Computed values

rhombohedral Na2CaGeCl6 [No. 146] / r²SCAN / unit cell volume (hexagonal axes, Z = 3) 770.8 Å³